DFT results

α-Mg₃Bi₂ in P3̄m1 by r²SCAN+rVV10 → vib. free energy (50 K) 24 meV/atom, vib. free energy (100 K) 17 meV/atom, vib. free energy (200 K) -9 meV/atom, vib. free energy (298 K) -46 meV/atom, vib. free energy (600 K) -204 meV/atom, vib. free energy (1000 K) -473 meV/atom
CsCl-type KF by r2SCAN meta-GGA → vib. free energy (50 K) 30 meV/atom, vib. free energy (100 K) 27 meV/atom, vib. free energy (200 K) 8 meV/atom, vib. free energy (298 K) -21 meV/atom, vib. free energy (600 K) -154 meV/atom, vib. free energy (1000 K) -390 meV/atom
K₂O₂ in Cmce by r2SCAN meta-GGA → vib. free energy (50 K) 43 meV/atom, vib. free energy (100 K) 40 meV/atom, vib. free energy (200 K) 25 meV/atom, vib. free energy (298 K) -1 meV/atom, vib. free energy (600 K) -120 meV/atom, vib. free energy (1000 K) -335 meV/atom
Ba₃Ag₂S₄ in C2/m by r²SCAN+rVV10 → vib. free energy (50 K) 23 meV/atom, vib. free energy (100 K) 17 meV/atom, vib. free energy (200 K) -8 meV/atom, vib. free energy (298 K) -45 meV/atom, vib. free energy (600 K) -202 meV/atom, vib. free energy (1000 K) -469 meV/atom
Pm₂O₃ in P3̄m1 by r2SCAN meta-GGA → vib. free energy (50 K) 53 meV/atom, vib. free energy (100 K) 50 meV/atom, vib. free energy (200 K) 38 meV/atom, vib. free energy (298 K) 17 meV/atom, vib. free energy (600 K) -85 meV/atom, vib. free energy (1000 K) -278 meV/atom
TiMoTe3F in P3m1 by r²SCAN+rVV10 → vib. free energy (50 K) 30 meV/atom, vib. free energy (100 K) 26 meV/atom, vib. free energy (200 K) 6 meV/atom, vib. free energy (298 K) -26 meV/atom, vib. free energy (600 K) -164 meV/atom, vib. free energy (1000 K) -406 meV/atom
BaNi₃FeO₈ in C2/m by r²SCAN+U → vib. free energy (50 K) 74 meV/atom, vib. free energy (100 K) 72 meV/atom, vib. free energy (200 K) 65 meV/atom, vib. free energy (298 K) 51 meV/atom, vib. free energy (600 K) -27 meV/atom, vib. free energy (1000 K) -184 meV/atom
alpha-Gd₂S₃ by r2SCAN meta-GGA → vib. free energy (50 K) 33 meV/atom, vib. free energy (100 K) 29 meV/atom, vib. free energy (200 K) 11 meV/atom, vib. free energy (298 K) -17 meV/atom, vib. free energy (600 K) -147 meV/atom, vib. free energy (1000 K) -379 meV/atom
Nb3ICl7 in P3m1 by r²SCAN+rVV10 → vib. free energy (50 K) 37 meV/atom, vib. free energy (100 K) 34 meV/atom, vib. free energy (200 K) 18 meV/atom, vib. free energy (298 K) -8 meV/atom, vib. free energy (600 K) -130 meV/atom, vib. free energy (1000 K) -351 meV/atom
rock salt InAs by r2SCAN meta-GGA → vib. free energy (50 K) 17 meV/atom, vib. free energy (100 K) 10 meV/atom, vib. free energy (200 K) -20 meV/atom, vib. free energy (298 K) -62 meV/atom, vib. free energy (600 K) -234 meV/atom, vib. free energy (1000 K) -523 meV/atom
In₂VTe₄ in P3̄m1 by r²SCAN+rVV10 → vib. free energy (50 K) 21 meV/atom, vib. free energy (100 K) 14 meV/atom, vib. free energy (200 K) -14 meV/atom, vib. free energy (298 K) -53 meV/atom, vib. free energy (600 K) -217 meV/atom, vib. free energy (1000 K) -495 meV/atom
Al₅Sb₃Te₃ in Pmm2 by r²SCAN+rVV10 → vib. free energy (50 K) 34 meV/atom, vib. free energy (100 K) 29 meV/atom, vib. free energy (298 K) -24 meV/atom, vib. free energy (600 K) -162 meV/atom, vib. free energy (1000 K) -404 meV/atom
Ti₅B₆ in Cmmm by r2SCAN meta-GGA → vib. free energy (50 K) 86 meV/atom, vib. free energy (100 K) 85 meV/atom, vib. free energy (200 K) 82 meV/atom, vib. free energy (298 K) 72 meV/atom, vib. free energy (600 K) 11 meV/atom, vib. free energy (1000 K) -124 meV/atom
KV(SO₄)₂ in R3̄ by r²SCAN+U → vib. free energy (50 K) 91 meV/atom, vib. free energy (100 K) 89 meV/atom, vib. free energy (200 K) 80 meV/atom, vib. free energy (298 K) 64 meV/atom, vib. free energy (600 K) -15 meV/atom, vib. free energy (1000 K) -171 meV/atom
zircon-type LuPO₄ in I4₁/amd by r2SCAN meta-GGA → vib. free energy (50 K) 89 meV/atom, vib. free energy (100 K) 88 meV/atom, vib. free energy (200 K) 81 meV/atom, vib. free energy (298 K) 67 meV/atom, vib. free energy (600 K) -7 meV/atom, vib. free energy (1000 K) -157 meV/atom
SrPd₂Si₂ in I4/mmm by r2SCAN meta-GGA → vib. free energy (50 K) 32 meV/atom, vib. free energy (100 K) 28 meV/atom, vib. free energy (200 K) 8 meV/atom, vib. free energy (298 K) -22 meV/atom, vib. free energy (600 K) -156 meV/atom, vib. free energy (1000 K) -393 meV/atom